When ThWO4(TeO3) (P21/c, monoclinic) (for T = 300 K) is calculated with r²SCAN, the 50% quantile of the κ_L-weighted phonon frequency distribution is 56 1/cm and the 90% quantile of the κ_L-weighted phonon frequency distribution is 347 1/cm.

When Cd2SnAs4 (Pnma) (at 600 K) is calculated with r²SCAN+rVV10, the 50% quantile of the κ_L-weighted phonon frequency distribution is 24 1/cm and the 90% quantile of the κ_L-weighted phonon frequency distribution is 67 1/cm.

When LaAl3(BO3)4 (R32, rhombohedral) (for T = 300 K) is calculated with r²SCAN, the 50% quantile of the κ_L-weighted phonon frequency distribution is 101 1/cm and the 90% quantile of the κ_L-weighted phonon frequency distribution is 260 1/cm.

When SrMgCr(PO4)2 (P-1, triclinic) (for T = 300 K) is calculated with r²SCAN+U, the 50% quantile of the κ_L-weighted phonon frequency distribution is 61 1/cm and the 90% quantile of the κ_L-weighted phonon frequency distribution is 235 1/cm.

We ran r²SCAN on Al11O15N (P1) (at 300 K) and found that its 50% quantile of the κ_L-weighted phonon frequency distribution is 111 1/cm and its 90% quantile of the κ_L-weighted phonon frequency distribution is 219 1/cm.

We ran r²SCAN+U on ZnMo2O4 (Fd-3m, cubic) (for T = 600 K) and found that its 50% quantile of the κ_L-weighted phonon frequency distribution is 73 1/cm and its 90% quantile of the κ_L-weighted phonon frequency distribution is 166 1/cm.

We ran r²SCAN on PtBe5 (F-43m, cubic) (for T = 300 K) and found that its 50% quantile of the κ_L-weighted phonon frequency distribution is 97 1/cm and its 90% quantile of the κ_L-weighted phonon frequency distribution is 452 1/cm.

We ran r²SCAN on EuHfS3 (Pnma, orthorhombic) (for T = 300 K) and found that its 50% quantile of the κ_L-weighted phonon frequency distribution is 45 1/cm and its 90% quantile of the κ_L-weighted phonon frequency distribution is 121 1/cm.

When MnF3 (C2/c, monoclinic) (for T = 600 K) is calculated with r²SCAN+U, the 50% quantile of the κ_L-weighted phonon frequency distribution is 80 1/cm and the 90% quantile of the κ_L-weighted phonon frequency distribution is 317 1/cm.

When ZnMn2O6 (P-31m, trigonal) (for T = 600 K) is calculated with r²SCAN+U, the 50% quantile of the κ_L-weighted phonon frequency distribution is 91 1/cm and the 90% quantile of the κ_L-weighted phonon frequency distribution is 298 1/cm.

When Y5Ge4 (Cmce, orthorhombic) (for T = 600 K) is calculated with r²SCAN, the 50% quantile of the κ_L-weighted phonon frequency distribution is 50 1/cm and the 90% quantile of the κ_L-weighted phonon frequency distribution is 132 1/cm.

We ran r²SCAN+rVV10 on Ba4Se3S (R-3m, rhombohedral) (for T = 300 K) and found that its 50% quantile of the κ_L-weighted phonon frequency distribution is 52 1/cm and its 90% quantile of the κ_L-weighted phonon frequency distribution is 92 1/cm.

When Ca2MnTaO6 (P21/m) (at 600 K) is calculated with r²SCAN+U, the 50% quantile of the κ_L-weighted phonon frequency distribution is 75 1/cm and the 90% quantile of the κ_L-weighted phonon frequency distribution is 361 1/cm.

We ran r²SCAN on MnP-type NiSi (Pnma) (at 300 K) and found that its 50% quantile of the κ_L-weighted phonon frequency distribution is 96 1/cm and its 90% quantile of the κ_L-weighted phonon frequency distribution is 185 1/cm.

When TiFeAl2 (F-43m, cubic) (for T = 600 K) is calculated with r²SCAN, the 50% quantile of the κ_L-weighted phonon frequency distribution is 117 1/cm and the 90% quantile of the κ_L-weighted phonon frequency distribution is 192 1/cm.

We ran r²SCAN on Sr2Ag(BO3)2 (C2/m) (at 300 K) and found that its 50% quantile of the κ_L-weighted phonon frequency distribution is 63 1/cm and its 90% quantile of the κ_L-weighted phonon frequency distribution is 284 1/cm.

We ran r²SCAN on AlRuO4 (P21/c, monoclinic) (for T = 600 K) and found that its 50% quantile of the κ_L-weighted phonon frequency distribution is 113 1/cm and its 90% quantile of the κ_L-weighted phonon frequency distribution is 294 1/cm.

When SrSO4 (P21/c, monoclinic) (for T = 600 K) is calculated with r²SCAN, the 50% quantile of the κ_L-weighted phonon frequency distribution is 55 1/cm.

When As2Te2S (P-1, triclinic) (for T = 300 K) is calculated with r²SCAN+rVV10, the 50% quantile of the κ_L-weighted phonon frequency distribution is 24 1/cm and the 90% quantile of the κ_L-weighted phonon frequency distribution is 70 1/cm.

We ran r²SCAN on V2C (P-3m1) (at 600 K) and found that its 50% quantile of the κ_L-weighted phonon frequency distribution is 196 1/cm and its 90% quantile of the κ_L-weighted phonon frequency distribution is 263 1/cm.

When CuNiF6 (R-3, rhombohedral) (for T = 300 K) is calculated with r²SCAN+U, the 50% quantile of the κ_L-weighted phonon frequency distribution is 86 1/cm and the 90% quantile of the κ_L-weighted phonon frequency distribution is 216 1/cm.

We ran r²SCAN on CuZnPdO4 (Imma, orthorhombic) (for T = 600 K) and found that its 50% quantile of the κ_L-weighted phonon frequency distribution is 62 1/cm and its 90% quantile of the κ_L-weighted phonon frequency distribution is 181 1/cm.

We ran r²SCAN on double perovskite Sr2GdNbO6 (for T = 300 K) and found that its 50% quantile of the κ_L-weighted phonon frequency distribution is 59 1/cm and its 90% quantile of the κ_L-weighted phonon frequency distribution is 176 1/cm.

We ran r²SCAN on thortveitite-type Y2Si2O7 (for T = 300 K) and found that its 50% quantile of the κ_L-weighted phonon frequency distribution is 75 1/cm and its 90% quantile of the κ_L-weighted phonon frequency distribution is 223 1/cm.

When Fe2CoGe (F-43m, cubic) (for T = 300 K) is calculated with r²SCAN, the 50% quantile of the κ_L-weighted phonon frequency distribution is 142 1/cm and the 90% quantile of the κ_L-weighted phonon frequency distribution is 231 1/cm.

We ran r²SCAN+U+rVV10 on TlMnCl3 (Pnma, orthorhombic) (for T = 300 K) and found that its 50% quantile of the κ_L-weighted phonon frequency distribution is 25 1/cm and its 90% quantile of the κ_L-weighted phonon frequency distribution is 133 1/cm.

We ran r²SCAN on RbCr5S8 (C2/m, monoclinic) (for T = 600 K) and found that its 50% quantile of the κ_L-weighted phonon frequency distribution is 102 1/cm and its 90% quantile of the κ_L-weighted phonon frequency distribution is 203 1/cm.

When NiTaO4 (P2/c, monoclinic) (for T = 300 K) is calculated with r²SCAN+U, the 50% quantile of the κ_L-weighted phonon frequency distribution is 67 1/cm and the 90% quantile of the κ_L-weighted phonon frequency distribution is 242 1/cm.

We ran r²SCAN on AgVAsO6 (C2/c, monoclinic) (for T = 600 K) and found that its 50% quantile of the κ_L-weighted phonon frequency distribution is 63 1/cm and its 90% quantile of the κ_L-weighted phonon frequency distribution is 191 1/cm.

We ran r²SCAN on CuCo4AlSe8 (F-43m, cubic) (for T = 300 K) and found that its 50% quantile of the κ_L-weighted phonon frequency distribution is 49 1/cm and its 90% quantile of the κ_L-weighted phonon frequency distribution is 94 1/cm.

When Na2BaAl4Si4O16 (Iba2) (at 600 K) is calculated with r²SCAN, the 50% quantile of the κ_L-weighted phonon frequency distribution is 54 1/cm and the 90% quantile of the κ_L-weighted phonon frequency distribution is 379 1/cm.

We ran r²SCAN on ZnSiP (C2/m, monoclinic) (for T = 600 K) and found that its 50% quantile of the κ_L-weighted phonon frequency distribution is 123 1/cm and its 90% quantile of the κ_L-weighted phonon frequency distribution is 266 1/cm.